First-principles data

According to r²SCAN, L10 PtCd has a crystal density of 15.01 g/cm^3, a signed distance to the hull of all other phases (positive above) of -56 meV atom⁻¹, an energy of cohesion of 3.78 eV atom⁻¹ and a DOS at the Fermi level of 0.26 per eV per atom.

According to PBE, Ta2Fe3Co (#194) has a crystal density of 12.61 g/cm^3, a signed distance to the hull of all other phases (positive above) of 4 meV atom⁻¹, an energy of cohesion of 6.23 eV atom⁻¹ and a DOS at the Fermi level of 1.32 per eV per atom.

At the r²SCAN level, Li6Fe3Sc5S14 (#156) shows a crystal density of 2.84 g/cm^3, a signed distance to the hull of all other phases (positive above) of 61 meV atom⁻¹, an energy of cohesion of 4.63 eV atom⁻¹ and a DOS at the Fermi level of 0.19 per eV per atom.

According to r²SCAN, YMnPd (Imma) has a crystal density of 7.24 g/cm^3, an energy of cohesion of 4.35 eV atom⁻¹ and a DOS at the Fermi level of 0.754 per eV per atom.

According to r²SCAN, Na2MnCoP2 (#129) has a crystal density of 3.60 g/cm^3, a signed distance to the hull of all other phases (positive above) of 10 meV atom⁻¹, an energy of cohesion of 3.41 eV atom⁻¹ and a DOS at the Fermi level of 0.16 per eV per atom.

At the r2SCAN+rVV10 level, InPaO4 (P2/c) shows a crystal density of 8.95 g/cm^3, a signed distance to the hull of all other phases (positive above) of 0 meV atom⁻¹ and an energy of cohesion of 6.55 eV atom⁻¹.

According to r²SCAN, KCr2Si2O8 (#8) has a crystal density of 4.23 g/cm^3 and an energy of cohesion of 5.62 eV atom⁻¹.

According to r²SCAN, LiAu2As (#67) has a crystal density of 8.84 g/cm^3, a signed distance to the hull of all other phases (positive above) of 48 meV atom⁻¹ and an energy of cohesion of 3.13 eV atom⁻¹.

According to PBE, Mg2PtAgIn2 (F222) has a crystal density of 7.73 g/cm^3, a signed distance to the hull of all other phases (positive above) of 65 meV atom⁻¹, an energy of cohesion of 2.93 eV atom⁻¹ and a DOS at the Fermi level of 0.38 per eV per atom.

At the PBE level, Li4LaTe3 (#166) shows a crystal density of 4.43 g/cm^3, a signed distance to the hull of all other phases (positive above) of 36 meV atom⁻¹, an energy of cohesion of 3.39 eV atom⁻¹ and a DOS at the Fermi level of 0.29 per eV per atom.

According to r2SCAN+rVV10, Ta2WCTe2 (P3m1) has a crystal density of 11.72 g/cm^3, a signed distance to the hull of all other phases (positive above) of 252 meV atom⁻¹, an energy of cohesion of 6.51 eV atom⁻¹ and a DOS at the Fermi level of 0.41 per eV per atom.

According to r²SCAN, LaMgSiB3 (P4/mmm) has a crystal density of 4.19 g/cm^3, a signed distance to the hull of all other phases (positive above) of 31 meV atom⁻¹, an energy of cohesion of 5.37 eV atom⁻¹ and a DOS at the Fermi level of 0.14 per eV per atom.

At the r²SCAN level, rubidium aluminate (RbAlO2) (#227) shows a crystal density of 3.71 g/cm^3, a signed distance to the hull of all other phases (positive above) of 21 meV atom⁻¹ and an energy of cohesion of 5.27 eV atom⁻¹.

According to r2SCAN+rVV10, YGaI (#164) has a crystal density of 5.52 g/cm^3, a signed distance to the hull of all other phases (positive above) of -72 meV atom⁻¹, an energy of cohesion of 4.17 eV atom⁻¹ and a DOS at the Fermi level of 0.21 per eV per atom.

According to r²SCAN, K3TeBr (#148) has a crystal density of 2.29 g/cm^3, a signed distance to the hull of all other phases (positive above) of 104 meV atom⁻¹ and an energy of cohesion of 2.66 eV atom⁻¹.

At the r2SCAN+rVV10 level, Mn3Ge2O5(OH)4 (#157) shows a crystal density of 3.80 g/cm^3, a signed distance to the hull of all other phases (positive above) of 20 meV atom⁻¹ and an energy of cohesion of 4.61 eV atom⁻¹.